We ran r2SCAN on LiAlS2 [P41212] and found that its conventional cell volume is 328.2 Å³ and its number of formula units Z is 4.
When KAlBi [C2/c] is calculated with r2SCAN, the conventional cell volume is 1755 Å³, the number of formula units Z is 16 and the volume per atom is 36.57 Å³.
When Li3Bi2PS6 [P-3m1] is calculated with SevenNet-l3i5 (machine-learned potential), the unit-cell volume (12 atoms) is 239.3 Å³ and the volume per atom is 19.94 Å³.
When Zr3SiGe2 [C2/c] is calculated with PET-OMAD-S (machine-learned potential), the conventional cell volume (Z = 4) is 431.3 Å³.
When MgZn2O3 [P63mc] is calculated with r2SCAN, the unit cell volume is 141.7 Å³, the number of formula units Z is 2 and the volume per atom is 11.81 Å³.
We ran HSE06 on TaPd [P4/mmm] and found that its volume of the conventional unit cell is 31.99 Å³ and its number of formula units Z is 1.
When wurtzite BeO [P63mc] is calculated with PBE, the volume of the unit cell is 28.10 Å³ and the number of formula units Z is 2.
When Mg16Cd7GeSe8S16 [Pm] is calculated with HSEsol, the volume of the unit cell is 1160 Å³ and the number of formula units Z is 1.